First-principles data

| formula | symmetry | system | method | remark | result |
|---|---|---|---|---|---|
| BeTe | F4̄3m, no. 216 | Al(Be) center | HSE06 | - | (+1/-1) level relative to the valence band maximum 2.50 eV; (+1/-1) level's depth below the conduction band minimum 0.20 eV |
| HfZr₂Ag | P4/mmm, no. 123 | - | PET-MAD-S 1.6 (machine-learned potential) | - | formation energy from the elements -0.02 eV atom⁻¹ |
| C22H24N4O4Zn | P-1 | O vacancy, site 2i at 0.12 0.82 0.14 | r2SCAN+rVV10 with HSE06 band edges | further charges may be stable | ZPL energy for electron capture by the +2 charge state 2.19 eV; reorganization energy for electron capture by the q = +2 defect 0.15 eV; free-to-bound emission peak (radiative electron capture, initial q = +2) 2.03 eV; photoluminescence linewidth at 300 K for recombination of a conduction-band electron with the defect in charge state +2 0.21 eV |
| K₃Co₂H₉ | P6₃/mmc, no. 194 | - | r2SCAN | - | K 3p electron count per atom (filled states) 6.0; K 3p-band center vs. VBM (occupied states) -13.28 eV; Co 3d electron count per atom (filled states) 7.9; Co 3d-band center vs. VBM (occupied states) -1.06 eV; H 1s electron count per atom (filled states) 1.3; H 1s-band center vs. VBM (occupied states) -2.97 eV |
| AgCu₂Cl₆ | P1̄, no. 2 | - | r2SCAN+U+rVV10 | - | Curie temperature 58 K; T_ord (mean field) 92 K; T_CW 92 K; magnon bandwidth W 100 meV; spin-wave stiffness 91 meV Å²; A_exch 0.55 pJ/m |
| YTi₂Al₅ | I4/mmm, no. 139 | - | r2SCAN | - | yttrium electric field gradient (V_zz) 2.42 ×10²¹ V/m²; asymmetry parameter of the electric field gradient at Y 0.00; titanium electric field gradient (V_zz) 1.97 ×10²¹ V/m²; asymmetry parameter of the electric field gradient at Ti 0.00; unsigned quadrupole coupling constant (QCC) of Ti 11.8 MHz; highest pure quadrupole resonance frequency of titanium 2.52 MHz |
| Ca₂Pt₃AgSi₄ | P4̄m2, no. 115 | - | r2SCAN | metallic, and in good metals electrons carry most of the heat | bulk-to-shear modulus ratio 2.84; longitudinal acoustic velocity 4.77 km/s; S-wave velocity V_S 2.33 km/s; Debye sound velocity v_D 2.62 km/s; Debye temperature (Θ_D) 299 K; minimal lattice thermal conductivity (k_min) 0.77 W/(m K) |
| Rb₃AgF₇ | P4/mbm, no. 127 | - | r2SCAN | - | energy above the convex hull 12 meV atom⁻¹; cohesive energy per atom 3.19 eV atom⁻¹; ρ_calc 4.17 g/cc |
| (101̄1)-oriented In₆WO₁₂ surface | R3̄, no. 148 | InO₂ termination above In, from the bulk band edges | HSE06 | - | VBM depth below vacuum 7.93 eV |
| Ca₂Bi₂Se₅ | P3̄m1, no. 164 | Seᵢ center | r2SCAN+rVV10 with HSE06 band edges | - | (+2/0) level relative to the valence band maximum 0.39 eV; (+2/0) level's depth below the conduction band minimum 1.05 eV |
| GaAl₂Sb₃ | Cc, no. 9 | evaluated at temperature T = 300 K | r2SCAN+rVV10 | - | κ_ph 41 W/(m K); κ_lat without phonon-isotope scattering 42 W/(m K); lattice thermal conductivity at a grain size of 100 nm 8.5 W/(m K); lattice thermal diffusivity (D_lat) 31 mm²/s; isochoric heat capacity per unit volume 1.32 MJ/(m³ K); anharmonic phonon linewidth as a percentage of phonon frequency (weighted by heat capacity) 0.38 |
| MgGaAl₁₄ | Amm2, no. 38 | - | r2SCAN | - | Ga 4s electron count per atom (filled states) 1.2; gallium 4s band centre (filled states only, Fermi level at zero) -5.87 eV; Ga 4p electron count per atom (filled states) 2.3; gallium 4p band centre (filled states only, Fermi level at zero) -4.13 eV; Al 3p electron count per atom (filled states) 2.1; aluminum 3p band centre (filled states only, Fermi level at zero) -4.47 eV |
| K₂AgMnBr₆ | P2₁/c, no. 14 | - | HSE06 | - | theoretical band-gap energy 0.00 eV |
| CsV₃O₈ | P2₁/m, no. 11 | - | r2SCAN with spin–orbit coupling | - | VB spin splitting 0.00 meV; valence-band spin-splitting coefficient α 0.00 eV Å; conduction-band spin splitting 0.00 meV; conduction-band spin-splitting coefficient α 0.00 eV Å |
| BaPd2Al9 | P6/mmm | - | r2SCAN | - | density of states at the Fermi level 0.32 per eV per atom |
| Mg₃Ta₂O₈ | R3̄m, no. 166 | - | PET-OMAD-S+D3(BJ) (machine-learned potential) | - | lowest ω_opt(Γ) (< 0 if imaginary) 65.68 cm⁻¹ |